[r²SCAN+rVV10] LiAcSb2Te (P4/nmm): density = 6.96 g cm⁻³, energy relative to competing phases = 50 meV atom⁻¹, cohesive energy per atom = 3.78 eV/atom, electronic density of states at the Fermi level N(E_F) = 0.34 per eV per atom
[optB86b-vdW] Cu2CdI4 (I-42m): volume = 32.2 Å3/atom
[DFT-PBEsol] GaAl2P3 (I-4m2): volume = 20.4 Å3/atom
[DFT (r2SCAN)] tetragonal ordered PdHg0.5Cd0.5 (I4/mmm, No. 139): density = 12.71 g cm⁻³, cohesive energy per atom = 2.79 eV/atom, electronic density of states at the Fermi level N(E_F) = 0.229 per eV per atom
[DFT (r2SCAN)] tetragonal Sc4CSb2 (I4/mmm, No. 139): density = 4.93 g cm⁻³, cohesive energy per atom = 5.11 eV/atom, electronic density of states at the Fermi level N(E_F) = 0.70 per eV per atom
[PET-OMAD-S (machine-learned potential)] hexagonal YAgO2 (P63/mmc, No. 194): volume = 16.1 Å3/atom
[DFT-PBEsol] tetragonal Au3Cd (I4/mmm, No. 139): bulk resistivity at room temperature = 5.0 uOhm cm
[hybrid DFT (HSE06)] rhombohedral BiAuS2 (R-3m, No. 166): calculated direct band gap = 1.37 eV